Calculations on Hg3ZrTe2Br6 in C2/c with r2SCAN+rVV10 yield a magnetization M of 0.00 μB/atom.
With r2SCAN+rVV10, we obtain for Mo1 O7 Se2 in P1, no. 1 a magnetization M of 0.00 μB/atom.